{"formula": "LiPt₂Zn", "sg": "#225", "case": "(2 1 0) facet", "xc": "DFT (r2SCAN)", "surface energy [J/m²]": 1.66}